{"compound": "Mg2ZrNb3N6", "space_group": "C2/m", "method": "DFT (r2SCAN)", "DOS at E_F [per eV per atom]": 0.29}
{"compound": "TiCrAs", "space_group": "Pnma", "method": "DFT (r2SCAN)", "DOS at E_F [per eV per atom]": 0.24}
{"compound": "Pt7InGe2", "space_group": "I4/mmm", "method": "DFT (r2SCAN)", "DOS at E_F [per eV per atom]": 0.34}
{"compound": "VFePt", "space_group": "Cmcm", "method": "DFT (r2SCAN)", "DOS at E_F [per eV per atom]": 0.61}
{"compound": "La2RuAl3", "space_group": "P63/mmc", "method": "DFT (r2SCAN)", "DOS at E_F [per eV per atom]": 0.29}
{"compound": "Zr3Mo", "space_group": "P4/mmm", "method": "DFT (r2SCAN)", "DOS at E_F [per eV per atom]": 1.42}
{"compound": "BiMnPtO6", "space_group": "P42nm", "method": "DFT (r2SCAN)", "DOS at E_F [per eV per atom]": 0.15}
{"compound": "Zr5Sn3C", "space_group": "P63/mcm", "method": "DFT (r2SCAN)", "DOS at E_F [per eV per atom]": 0.64}